Computed values

CsAuCdSe2 (cesium gold cadmium selenide) (Cmme, No. 67) by r2SCAN meta-GGA => lowest Γ-point phonon frequency excluding acoustic modes (imaginary reported as negative) 31.32 cm^-1, average high-frequency dielectric constant 5.116, long-wavelength refractive index n∞ averaged over polarisation directions 2.262
B2Ga2Al3As7 (R3m) by PET-MAD-S 1.6 (machine-learned potential) => lowest Γ-point phonon frequency excluding acoustic modes (imaginary reported as negative) 43.17 cm^-1
Mg2PbSiPAs3 (P1) by HSE06 hybrid DFT => lowest Γ-point phonon frequency excluding acoustic modes (imaginary reported as negative) 67.60 cm^-1
CdSiS (P3m1, No. 156) by r²SCAN+rVV10 => lowest Γ-point phonon frequency excluding acoustic modes (imaginary reported as negative) 25.71 cm^-1
IrPTe (P213, No. 198) by PET-OMAD-S (machine-learned potential) => lowest Γ-point phonon frequency excluding acoustic modes (imaginary reported as negative) 102.1 cm^-1
aluminum antimonide (AlSb) (P63/mmc, No. 194), +2% biaxial strain in (0001), no Poisson relaxation by HSEsol => lowest Γ-point phonon frequency excluding acoustic modes (imaginary reported as negative) 103.5 cm^-1
Ag-Cu-Sn compound AgCuSn (I4mm, No. 107) by DFT (PBEsol) => lowest Γ-point phonon frequency excluding acoustic modes (imaginary reported as negative) 97.16 cm^-1
potassium hexafluorobromate (KBrF6) (R-3, No. 148) by DFT (PBEsol) => lowest Γ-point phonon frequency excluding acoustic modes (imaginary reported as negative) 40.21 cm^-1, average high-frequency dielectric constant 2.407, long-wavelength refractive index n∞ averaged over polarisation directions 1.551, optical anisotropy Δn (ne − no) 0.037
PbCdSTe (R3m, No. 160) by DFT (PBEsol) => lowest Γ-point phonon frequency excluding acoustic modes (imaginary reported as negative) 38.71 cm^-1
rock-salt MgSe (Fm-3m), -3% uniaxial strain along [111] by DFT-LDA => lowest Γ-point phonon frequency excluding acoustic modes (imaginary reported as negative) 208.3 cm^-1
In3Al3Sb2As4 (P3m1, No. 156) by r2SCAN meta-GGA => lowest Γ-point phonon frequency excluding acoustic modes (imaginary reported as negative) 30.79 cm^-1
Ag2CdGeTe2Se2 (C2, No. 5), (100) plane strained biaxially by +0.75% by PET-OMAD-S (machine-learned potential) => lowest Γ-point phonon frequency excluding acoustic modes (imaginary reported as negative) 26.66 cm^-1
Ga2AlAs3 (gallium aluminum arsenide) (C2221, No. 20) by PET-OMat-S (machine-learned potential) => lowest Γ-point phonon frequency excluding acoustic modes (imaginary reported as negative) 71.79 cm^-1, mean phonon thermal conductivity κph at a temperature of 300 K 24.12 W m⁻¹ K⁻¹, average κL at 300 K (isotopically pure) 24.41 W m⁻¹ K⁻¹
Ga-Au-Bi compound GaAuBi2 (R3m, No. 160), at 1.5 GPa by PET-MAD-S 1.6 (machine-learned potential) => lowest Γ-point phonon frequency excluding acoustic modes (imaginary reported as negative) 27.69 cm^-1
In3Al2N4As (R3m, No. 160) by PET-OMat-S (machine-learned potential) => lowest Γ-point phonon frequency excluding acoustic modes (imaginary reported as negative) 44.55 cm^-1
Be4SeTe3 (P-4m2, No. 115), at 2 GPa by PET-OMAD-S (machine-learned potential) => lowest Γ-point phonon frequency excluding acoustic modes (imaginary reported as negative) 75.75 cm^-1, mean phonon thermal conductivity κph at a temperature of 300 K 53.35 W m⁻¹ K⁻¹, κph(300 K) perpendicular to the c axis 58.36 W m⁻¹ K⁻¹, phonon thermal conductivity along the c-axis at 300 K 43.33 W m⁻¹ K⁻¹, average κL at 300 K (isotopically pure) 77.10 W m⁻¹ K⁻¹
Ta-Mo compound TaMo4 (I4/m, No. 87), (001) plane strained biaxially by +3.6% by DFT (PBEsol) => lowest Γ-point phonon frequency excluding acoustic modes (imaginary reported as negative) 140.7 cm^-1
Ba2Y2O5 (barium yttrium oxide) (C2/m, No. 12) by MACE-MPA-0 (machine-learned potential) => lowest Γ-point phonon frequency excluding acoustic modes (imaginary reported as negative) 80.46 cm^-1
Co2AlSi (cobalt aluminum silicide) (Fm-3m, No. 225), +1.6% biaxial strain in (110), no Poisson relaxation by HISS => lowest Γ-point phonon frequency excluding acoustic modes (imaginary reported as negative) 247.3 cm^-1
Mg2Cu3As (magnesium copper arsenide) (R-3m, No. 166) by r2SCAN meta-GGA => lowest Γ-point phonon frequency excluding acoustic modes (imaginary reported as negative) 87.59 cm^-1
cadmium thiogallate (CdGa2S4) (P-42m, No. 111) by r2SCAN meta-GGA => lowest Γ-point phonon frequency excluding acoustic modes (imaginary reported as negative) 71.60 cm^-1, average high-frequency dielectric constant 5.351, long-wavelength refractive index n∞ averaged over polarisation directions 2.313, optical anisotropy Δn (ne − no) -0.038; vs measured: CdGa2S4 (I-4): electronic permittivity = 6.2 (along c, 300 K), refractive index = 2.3 (single crystal, at 500 nm, in the basal plane)
tin(IV) fluoride (SnF4) (C2/c, No. 15), at 3 GPa by HSE06+D3 => lowest Γ-point phonon frequency excluding acoustic modes (imaginary reported as negative) 124.0 cm^-1
V-W compound V4W (R-3m, No. 166), at 12 GPa by DFT (PBEsol) => lowest Γ-point phonon frequency excluding acoustic modes (imaginary reported as negative) 198.6 cm^-1
Pb3Zn2Te5 (lead zinc telluride) (I-4m2, No. 119), using the Hg3Zn2Te5 cell parameters by r2SCAN meta-GGA => lowest Γ-point phonon frequency excluding acoustic modes (imaginary reported as negative) -54.12 cm^-1